r2SCAN+rVV10 with HSE06 band edges predicts that I4/mmm Ba$_4$As$_2$O(001) with a R$\bar{3}$m Sb(0001) overlayer (remark: this method failed a lab check: a barrier's change between two metals on one substrate) has a Φ$_{Bn}$ of 0.55 eV and a Φ$_{Bp}$ of 0.58 eV. r2SCAN+rVV10 with HSE06 band edges gives Cmce Ba$_5$Sb$_4$(001) with a Fm$\bar{3}$m HfN(100) overlayer (remark: this method failed a lab check: a barrier's change between two metals on one substrate) a Φ$_{Bn}$ of 0.19 eV and a Φ$_{Bp}$ of 0.52 eV. r2SCAN with HSE06 band edges predicts that VPt$_3$/3C-SiC(110) (remark: this method failed its lab check) has a Φ$_{Bn}$ of 0.66 eV and a Φ$_{Bp}$ of 1.57 eV. r2SCAN+rVV10 with HSE06 band edges gives Pmn2$_1$ Cu$_2$HgSiSe$_4$(010) with an I4/mmm MoSi$_2$(001) overlayer (remark: this method failed a lab check: a barrier's change between two metals on one substrate) a Φ$_{Bn}$ of -0.0706 eV and a Φ$_{Bp}$ of 1.11 eV. r2SCAN with HSE06 band edges gives TaC/α-Ga$_2$O$_3$(0001) (remark: this method failed its lab check) a Φ$_{Bn}$ of 0.08 eV and a Φ$_{Bp}$ of 4.54 eV. r2SCAN+rVV10 with HSE06 band edges predicts that Cmce Ga(100) on F-43m InAs(111)A, fit 2 (remark: this method failed a lab check: a barrier's change between two metals on one substrate) has a Φ$_{Bn}$ of -0.143 eV and a Φ$_{Bp}$ of 0.434 eV. r2SCAN+rVV10 with HSE06 band edges gives an Os(0001) coating on YVO$_4$(110) a Φ$_{Bn}$ of 0.64 eV. r2SCAN+rVV10 with HSE06 band edges gives P4/mmm NbIr(101) on F-43m AlSb(110) (remark: this method failed a lab check: a barrier's change between two metals on one substrate) a Φ$_{Bn}$ of 0.809 eV and a Φ$_{Bp}$ of 0.745 eV. r2SCAN with HSE06 band edges predicts that MnSi/c-BN(110) (remark: this method failed its lab check) has a Φ$_{Bn}$ of 2.87 eV and a Φ$_{Bp}$ of 2.92 eV. r2SCAN+rVV10 with HSE06 band edges gives a Ru(0001) coating on AlF$_3$(11$\bar{2}$0) a Φ$_{Bn}$ of 2.92 eV. HSE06 predicts that As in place of Si at the interface of CoSi2(110) on Si(110) (1.59×10¹⁴ per cm²) (remark: an idealized interface; the same calculation in r2SCAN failed its lab check) has an electron Schottky barrier height of 0.25 eV and a p-type Schottky barrier height of 0.90 eV. r2SCAN with HSE06 band edges gives Er$_5$Si$_3$/Si(100) (remark: this method failed its lab check; 4f levels left out) a Φ$_{Bn}$ of 0.24 eV and a Φ$_{Bp}$ of 0.88 eV.